Computed values

Ag2Co2TeO6 (space group #12) by OFR2 (remark: another spin order may be lower) => net magnetic moment 6.00 μB/formula unit
Ba2HfSiO6 (space group #225) by r2SCAN => total magnetic moment 0.00 μB per formula unit
Fe2RhCo (space group Fm-3m) by PBEsol => magnetic moment 8.57 μB per formula unit
CrPd5Au6 (space group #71) by r2SCAN => M_tot per f.u. 0.00 Bohr magnetons
Ag2CuSbTe4 (space group I-42m) by r2SCAN+rVV10 => magnetic moment 0.00 μB per formula unit
CHPO (space group #156) by optB86b-vdW => M_tot per f.u. 0.00 Bohr magnetons
Zn16Si16PN31 (space group #1) by r2SCANh => M_tot per f.u. 0.00 Bohr magnetons
La2NbO4 (space group P4/mmm) by r2SCAN (remark: the magnetic order is undecided) => total spin moment 0.16 μB per formula unit
SrPtSi (space group #198) by r2SCAN => net moment 0.00 μB/formula unit
SrGe3 (space group I4/mmm) by r2SCAN => magnetic moment 0.00 μB per formula unit
Mn2Fe3Pd3Ni2 (space group #99) by PBEsol (remark: not the ground state) => total magnetic moment 18.28 μB/formula unit
Hg2Zn (space group #139) by r2SCAN => net moment per formula unit 0.00 μB
Ca2MgCd (space group #123) by r2SCAN => magnetic moment 0.00 μB per formula unit
Cs4CuGe2O7 (space group P-1) by r2SCAN+U => net moment 0.00 μB/formula unit
TlTa2S4 (space group #187) by r2SCAN+rVV10 => total spin moment per formula unit 0.00 μB
Ba5Ge4S3 (space group #11) by r2SCAN => magnetic moment 0.00 μB/formula unit
PdTiO3 (space group #148) by r2SCAN+U => M_tot 0.00 μB per formula unit
YZrCo2Zn (space group #44) by r2SCAN => total magnetic moment 0.00 μB/formula unit
TcAl2 (space group #2) by r2SCAN => total magnetic moment 0.00 μB/formula unit
In2SiSe (space group #122) by r2SCAN => magnetic moment per formula unit 0.00 μB
V2Co3Ni (space group C2) by SOGGA11 (remark: another spin order may be lower) => magnetic moment per formula unit 1.68 μB
Be2GaAsTe2 (space group P3m1) by r2SCAN => magnetic moment 0.00 μB/formula unit
Mn2CrSbS6 (space group #15) by r2SCAN+rVV10 => magnetic moment per formula unit 11.0 μB
Th3C4N2 (space group C2/m) by r2SCAN => total spin moment per formula unit 0.00 μB